DFT results

Compound, Symmetry, Theory, Remark, Result
C7H8S3, P2_12_12_1, r2SCAN+rVV10, -, hull distance 146 meV atom⁻¹; atomization energy per atom 4.55 eV atom⁻¹; density 1.57 g/cm³
Dy-124 (Ba2DyCu4O8), -, r2SCAN, 4f moments left out, "normalized volume derivative of the magnetic moment, (V/M)(dM/dV) 0.19; inverse volume compressibility 112 GPa"